Calculations on LaV2B2 (I4/mmm) with GGA-PBEsol yield a volume of the conventional unit cell (Z = 2) of 149.6 Å³.
Calculations on Au₃CsTe₂ (P3̄m1) with MACE-MPA-0 (machine-learned potential) (remark: doubtful: it relaxed to a cell whose proportions differ from the given one's by over 8%) yield a volume of the conventional unit cell of 235.2 Å³ and a number of formula units Z of 1.